First-principles data

1. RhPtZnGa (space group Pmmm): DFT (r2SCAN) states at Fermi level with spin-orbit coupling 0.22 per eV per atom
2. Ba2HgS5 (space group Pnma), on the r2SCAN+rVV10 structure: G0W0 from r²SCAN, plus r²SCAN's shift by spin-orbit coupling theoretical least direct gap 3.25 eV
3. PtTeBr2 (space group P-1): r²SCAN+rVV10 electron mass (at 20° from [11−1]) 0.20 m_e, electron mass (at 22° from [1−10]) 0.82 m_e, electron mass (at 19° from c) 1.6 m_e
4. In$_{4}$Sn$_{3}$O$_{12}$(01$\bar{1}$)/zinc fluoride (110) junction: r²SCAN+rVV10 with HSE06 band edges valence offset (film less substrate) 1.26 eV, conduction offset (film less substrate) -2.11 eV